DFT results

[DFT (r2SCAN)] hexagonal MnCu6Al (P-6m2, hexagonal): Vzz(Mn) = 0.60 ×10²¹ V/m², asymmetry parameter of the electric field gradient at Mn = 0.74, magnitude of CQ(Mn) = 4.81 MHz, highest NQR transition frequency for Mn = 1.33 MHz, Vzz(Al) = 0.16 ×10²¹ V/m², asymmetry parameter of the electric field gradient at Al = 0.80
[r2SCAN+U] monoclinic FeP2O7 (P2_1, monoclinic): Vzz(Fe) = -1.66 ×10²¹ V/m², asymmetry parameter of the electric field gradient at Fe = 0.53
[r2SCAN+rVV10] monoclinic C12H14CoLiN10O2 (C2/c, monoclinic): Vzz(Li) = -0.084 ×10²¹ V/m², asymmetry parameter of the electric field gradient at Li = 0.95, magnitude of CQ(Li) = 0.081 MHz, highest NQR transition frequency for Li = 0.046 MHz, Vzz(Co) = 0.65 ×10²¹ V/m², asymmetry parameter of the electric field gradient at Co = 0.52
[DFT (r2SCAN)] MgPaSbO6 (P-31c): Vzz(Mg) = 0.43 ×10²¹ V/m², asymmetry parameter of the electric field gradient at Mg = 0.00, magnitude of CQ(Mg) = 2.05 MHz, highest NQR transition frequency for Mg = 0.616 MHz, Vzz(Pa) = -18.5 ×10²¹ V/m², asymmetry parameter of the electric field gradient at Pa = 0.00
[r2SCAN+U] cubic Rb2NiPdCl6 (Fm-3m, cubic): Vzz(Rb) = 0.00 ×10²¹ V/m², Vzz(Ni) = 0.00 ×10²¹ V/m², Vzz(Pd) = 0.00 ×10²¹ V/m², Vzz(Cl) = 19.1 ×10²¹ V/m², asymmetry parameter of the electric field gradient at Cl = 0.00, magnitude of CQ(Cl) = 37.8 MHz
[r2SCAN+rVV10] monoclinic La6Bi3TeSe2 (C2/m, monoclinic): Vzz(Te) = -3.54 ×10²¹ V/m², asymmetry parameter of the electric field gradient at Te = 0.69, Vzz(Se) = -2.06 ×10²¹ V/m², asymmetry parameter of the electric field gradient at Se = 0.51
[r2SCAN+rVV10] monoclinic Sb3SeCl7 (Cm, monoclinic): Vzz(Se) = 9.90 ×10²¹ V/m², asymmetry parameter of the electric field gradient at Se = 0.46
[DFT (r2SCAN)] tetragonal La2TiIr3Si4 (P-4m2, tetragonal): Vzz(La) = 4.21 ×10²¹ V/m², asymmetry parameter of the electric field gradient at La = 0.08, magnitude of CQ(La) = 21.0 MHz, highest NQR transition frequency for La = 4.49 MHz, Vzz(Ti) = 2.18 ×10²¹ V/m², asymmetry parameter of the electric field gradient at Ti = 0.00
[DFT (r2SCAN)] PdCu2Au (Pmmn): Vzz(Pd) = -1.26 ×10²¹ V/m², asymmetry parameter of the electric field gradient at Pd = 0.34, magnitude of CQ(Pd) = 20.1 MHz, highest NQR transition frequency for Pd = 5.89 MHz
[DFT (r2SCAN)] orthorhombic Al2SeO6 (Pnnm, orthorhombic): Vzz(Al) = -0.33 ×10²¹ V/m², asymmetry parameter of the electric field gradient at Al = 0.88, magnitude of CQ(Al) = 1.16 MHz, highest NQR transition frequency for Al = 0.314 MHz, Vzz(Se) = -7.99 ×10²¹ V/m², asymmetry parameter of the electric field gradient at Se = 0.14
[r2SCAN+U+rVV10] trigonal TlCrGe2Cl8 (P-3, trigonal): Vzz(Ge) = -17.4 ×10²¹ V/m², asymmetry parameter of the electric field gradient at Ge = 0.00, magnitude of CQ(Ge) = 82.7 MHz, highest NQR transition frequency for Ge = 13.8 MHz
[DFT (r2SCAN)] tetragonal CuAg5 (P4/mmm, tetragonal): Vzz(Cu) = -0.16 ×10²¹ V/m², asymmetry parameter of the electric field gradient at Cu = 0.00, magnitude of CQ(Cu) = 0.827 MHz, highest NQR transition frequency for Cu = 0.413 MHz